Computed values

Q: What does r2SCAN shifted to the HSE06 gap + SOC give for Br6 I2 Mg1 Tl6 (Fm-3m, cubic)?
A: The direct-transition absorption coefficient α(589 nm) is 0.00 per μm and the η_max of an ideal 0.5 μm thick solar cell (direct transitions only) is 8.8 %.

Q: What does r2SCAN+rVV10 shifted to the HSE06 gap give for ordered Cs0.5K1.5O (Pn-3m, cubic)?
A: The direct-transition absorption coefficient α(589 nm) is 0.00 per μm and the η_max of an ideal 0.5 μm thick solar cell (direct transitions only) is 0.9 %.